{"compound": "YTaO₄", "space_group": "P2₁", "method": "r2SCAN", "energy per atom referenced to the P2/c structure [meV/atom]": 85.52}